DFT results

We ran DFT-r2SCAN on KRh₄S₈ [C2/m, No. 12] and found that its nearest neighbours (Rh–S) is 2.30 Å and its nearest neighbours (K–S) is 3.00 Å.
We ran r²SCAN+rVV10 on C15H16N2O6 [P21] and found that its nearest neighbours (H–O) is 0.98 Å, its nearest neighbours (C–H) is 1.08 Å, its nearest neighbours (C–O) is 1.20 Å, its nearest neighbours (C–N) is 1.33 Å, its nearest neighbours (C–C) is 1.39 Å and its nearest neighbours (O–N) is 1.39 Å.
We ran r²SCAN+rVV10 on C16H18ClNO [P-1] and found that its nearest neighbours (H–N) is 1.03 Å, its nearest neighbours (C–H) is 1.08 Å, its nearest neighbours (C–O) is 1.23 Å, its nearest neighbours (C–C) is 1.34 Å and its nearest neighbours (C–Cl) is 1.76 Å.
We ran DFT-r2SCAN on Au4GaSn [Cmc21] and found that its nearest neighbours (Au–Ga) is 2.61 Å and its nearest neighbours (Au–Sn) is 2.76 Å.
When C15H10ClNO2 [P-1] is calculated with r²SCAN+rVV10, the nearest neighbours (C–H) is 1.08 Å, the nearest neighbours (C–O) is 1.21 Å, the nearest neighbours (C–N) is 1.37 Å, the nearest neighbours (C–C) is 1.38 Å and the nearest neighbours (C–Cl) is 1.74 Å.
When BiSc₅Se₄ [Immm, No. 71] is calculated with DFT-r2SCAN, the nearest neighbours (Sc–Se) is 2.70 Å and the nearest neighbours (Bi–Sc) is 2.80 Å.
We ran DFT-r2SCAN on La2NS [R-3m] and found that its nearest neighbours (La–N) is 2.66 Å and its nearest neighbours (La–S) is 2.95 Å.
When Ba₂RhPd₃In₄ [P-4m2, No. 115] is calculated with DFT-r2SCAN, the nearest neighbours (Pd–In) is 2.69 Å, the nearest neighbours (Rh–In) is 2.69 Å and the nearest neighbours (Ba–Rh) is 3.49 Å.
When Hf2IrIn [P4/mmm] is calculated with DFT-r2SCAN, the nearest neighbours (Hf–Ir) is 2.82 Å and the nearest neighbours (In–In) is 3.05 Å.
When Y₅As₄Te [Immm, No. 71] is calculated with r²SCAN+rVV10, the nearest neighbours (Y–As) is 2.82 Å and the nearest neighbours (Y–Te) is 2.94 Å.
We ran DFT-r2SCAN on Ti₆Rh₂N [P2₁/c, No. 14] and found that its nearest neighbours (Ti–N) is 2.04 Å and its nearest neighbours (Ti–Rh) is 2.43 Å.
When C12H7N2O7Pr [Cc] is calculated with r²SCAN+rVV10, the nearest neighbours (O–H) is 0.97 Å, the nearest neighbours (C–H) is 1.08 Å, the nearest neighbours (C–O) is 1.26 Å, the nearest neighbours (C–N) is 1.33 Å and the nearest neighbours (Pr–O) is 2.42 Å.
We ran r²SCAN+rVV10 on Nb₃WS₈ [R3m, No. 160] and found that its nearest neighbours (W–S) is 2.44 Å and its nearest neighbours (Nb–S) is 2.47 Å.
We ran DFT-r2SCAN on NaLiTlSb [F-43m, No. 216] and found that its nearest neighbours (Li–Tl) is 3.17 Å, its nearest neighbours (Na–Sb) is 3.17 Å and its nearest neighbours (Na–Tl) is 3.17 Å.
We ran r²SCAN+U+rVV10 on TlFeCl₃ [C2/c, No. 15] and found that its nearest neighbours (Fe–Cl) is 2.42 Å and its nearest neighbours (Tl–Cl) is 3.30 Å.
We ran DFT-r2SCAN on NbMnP2 [Pnma] and found that its nearest neighbours (Mn–P) is 2.34 Å and its nearest neighbours (Nb–P) is 2.54 Å.
We ran DFT-r2SCAN on CaYNb2O7 [Imma] and found that its nearest neighbours (Nb–O) is 1.98 Å, its nearest neighbours (Y–O) is 2.23 Å and its nearest neighbours (Ca–O) is 2.26 Å.
We ran r²SCAN+rVV10 on (NH4)2Cd3(SO4)3(OH)2·2H2O [Cmc21] and found that its nearest neighbours (H–O) is 0.97 Å, its nearest neighbours (N–H) is 1.03 Å, its nearest neighbours (S–O) is 1.47 Å and its nearest neighbours (Cd–O) is 2.23 Å.
We ran r²SCAN+rVV10 on RbK₃Pa₂Se₆ [C2/m, No. 12] and found that its nearest neighbours (Pa–Se) is 2.71 Å, its nearest neighbours (K–Se) is 3.15 Å and its nearest neighbours (Rb–Se) is 3.29 Å.
When Li2PbTeO6 [R3] is calculated with DFT-r2SCAN, the nearest neighbours (Te–O) is 1.92 Å, the nearest neighbours (Li–O) is 1.96 Å and the nearest neighbours (Pb–O) is 2.13 Å.
When AgAuF₅ [P-1, No. 2] is calculated with DFT-r2SCAN, the nearest neighbours (Au–F) is 1.93 Å and the nearest neighbours (Ag–F) is 2.02 Å.
When PdSnSb [F-43m, No. 216] is calculated with DFT-r2SCAN, the nearest neighbours (Pd–Sb) is 2.84 Å and the nearest neighbours (Pd–Sn) is 2.84 Å.
We ran DFT-r2SCAN on Ba₂SrTcO₆ [P2₁/c, No. 14] and found that its nearest neighbours (Tc–O) is 1.90 Å, its nearest neighbours (Sr–O) is 2.41 Å and its nearest neighbours (Ba–O) is 2.71 Å.
When HgBeTe₂ [Pmc2₁, No. 26] is calculated with r²SCAN+rVV10, the nearest neighbours (Be–Te) is 2.43 Å and the nearest neighbours (Hg–Te) is 2.80 Å.